{"formula": "C12H12HoNaO12", "sg": "C222_1, No. 20", "xc": "r2SCAN+rVV10", "occupation n_5d per Ho atom": 1.2, "occupied Ho 5d band centre relative to the VBM [eV]": -4.21, "occupation n_1s per H atom": 0.5, "occupied H 1s band centre relative to the VBM [eV]": -5.90, "occupation n_2p per C atom": 2.4, "occupied C 2p band centre relative to the VBM [eV]": -4.96}
{"formula": "RuGaF6", "sg": "R-3, No. 148", "case": "point defect Ga_Ru^{×}, 32-atom cell", "xc": "r²SCAN", "mean outward relaxation of the nearest neighbours around the defect [Å]": -0.101, "maximum atomic displacement in the host lattice [Å]": 0.146}
{"formula": "Nb4MoSi3", "sg": "I4/mcm, No. 140", "xc": "r²SCAN", "elastic stiffness constant C11 [GPa]": 393, "elastic stiffness constant C12 [GPa]": 146, "elastic stiffness constant C13 [GPa]": 116, "elastic stiffness constant C33 [GPa]": 383, "elastic stiffness constant C44 [GPa]": 95.0, "elastic stiffness constant C66 [GPa]": 138}
{"formula": "Ba2Zr3S8", "sg": "C2/m", "xc": "r2SCAN+rVV10", "effective electron mass in the b direction [mₑ]": 0.54, "effective electron mass at 6° to the ab-plane normal [mₑ]": 1.6, "effective electron mass at 6° to the a direction [mₑ]": 2.1}
{"formula": "ScCo2Sn", "sg": "Fm-3m, No. 225", "xc": "r²SCAN", "average QTAIM charge of Sc [e]": 1.46, "average QTAIM charge of Co [e]": -0.62, "average QTAIM charge of Sn [e]": -0.22}
{"formula": "C3H5F5O2S", "sg": "P2_1/c, No. 14", "xc": "r2SCAN+rVV10", "E_above_hull [meV/atom]": 250, "cohesion energy [eV per atom]": 4.06, "calculated density [g/cm3]": 2.21}
{"formula": "C6H4ClCu2N5", "sg": "Cc", "xc": "r2SCAN+rVV10", "Vzz(Cl) [×10²¹ V/m²]": -4.32, "asymmetry parameter of the electric field gradient at Cl": 0.79, "unsigned quadrupole coupling constant (QCC) of Cl [MHz]": 8.53, "frequency of the uppermost Cl NQR line [MHz]": 4.69}
{"formula": "GaVO4", "sg": "P2_1/c, No. 14", "xc": "HSE06", "calculated band gap [eV]": 5.07}
{"formula": "LaAg3P2S8", "sg": "C2/c, No. 15", "xc": "r²SCAN", "elastic stiffness constant C44 [GPa]": 14.5, "elastic stiffness constant C55 [GPa]": 15.0, "elastic stiffness constant C66 [GPa]": 9.0, "elastic stiffness constant C15 [GPa]": -1.8, "elastic stiffness constant C25 [GPa]": -4.4, "elastic stiffness constant C35 [GPa]": 1.5}
{"formula": "Ru7Al3", "sg": "C2/m", "xc": "HSE06", "DOS within ~0.2 eV of EF [states/eV per atom]": 0.347}
{"formula": "FrBi(SeO4)2", "sg": "R-3, No. 148", "xc": "r2SCAN shifted to the HSE06 gap", "ordinary refractive index at 589 nm": 1.81, "real part of the refractive index for E ∥ c at 589 nm": 1.82}
{"formula": "AgHf4S8", "sg": "F-43m, No. 216", "xc": "r²SCAN", "intensity reflection coefficient at 450 nm [%]": 39, "intensity reflection coefficient at 550 nm [%]": 26, "intensity reflection coefficient at 633 nm [%]": 23, "intensity reflection coefficient at 650 nm [%]": 23}
{"formula": "Ti3CN2", "sg": "C2/m", "xc": "r²SCAN", "net spin moment [Bohr magnetons per atom]": 0.00}
{"formula": "Ba4RhI2Cl", "sg": "P2/m, No. 10", "xc": "r2SCAN+rVV10", "ε″ (interband, 3 eV)": 4.6, "ε″ (interband, 5 eV)": 2.6}
{"formula": "beta-Zn2P2O7", "sg": "C2/m", "xc": "r2SCAN shifted to the HSE06 gap", "principal refractive index at 589 nm (axis inclined 13° to c)": 1.69, "b-axis refractive index at 589 nm": 1.72, "refractive index at 589 nm in a direction 28° from the a axis": 1.72}
{"formula": "SnSi3C", "sg": "Imm2", "case": "(010) surface, 3.8 Å film", "xc": "PBEsol", "remark": "doubtful", "E_vac − EF [eV]": 4.42}